Simulation summary

Ca4BiBr5 (C2/m, No. 12) by G0W0 from r2SCAN (with r2SCAN's spin-orbit coupling added) -> calculated minimum direct band gap (G0W0+SOC) 2.50 eV, calculated G0W0+SOC direct–fundamental gap difference 0.00 eV
Ga4SnSb2Se (I-42m, No. 121) by G0W0 from r2SCAN (with r2SCAN's spin-orbit coupling added) -> calculated minimum direct band gap (G0W0+SOC) 0.48 eV, calculated G0W0+SOC direct–fundamental gap difference 0.00 eV
CsRbKAuPb3Sn (Pmn2_1, No. 31) by G0W0 from r2SCAN (with r2SCAN's spin-orbit coupling added) -> calculated minimum direct band gap (G0W0+SOC) 1.14 eV, calculated G0W0+SOC direct–fundamental gap difference 0.07 eV
MgAl2SiAs4 (I-4, No. 82) by G0W0 from r2SCAN (with r2SCAN's spin-orbit coupling added) -> calculated minimum direct band gap (G0W0+SOC) 2.11 eV, calculated G0W0+SOC direct–fundamental gap difference 0.05 eV
Pb3Ta4O13 (R3m, No. 160) by G0W0 from r2SCAN (with r2SCAN's spin-orbit coupling added) -> calculated minimum direct band gap (G0W0+SOC) 4.44 eV, calculated G0W0+SOC direct–fundamental gap difference 0.13 eV
BaHgO2 (R-3m) by G0W0 from r2SCAN (with r2SCAN's spin-orbit coupling added) -> calculated minimum direct band gap (G0W0+SOC) 4.62 eV, calculated G0W0+SOC direct–fundamental gap difference 0.00 eV
Na4CaBi2 (R-3m, No. 166) by G0W0 from r2SCAN (with r2SCAN's spin-orbit coupling added) -> calculated minimum direct band gap (G0W0+SOC) 0.60 eV, calculated G0W0+SOC direct–fundamental gap difference 0.00 eV
Mo3Te2Se4 (Cm) by G0W0 from r2SCAN (with r2SCAN's spin-orbit coupling added) -> calculated minimum direct band gap (G0W0+SOC) 1.37 eV, calculated G0W0+SOC direct–fundamental gap difference 0.17 eV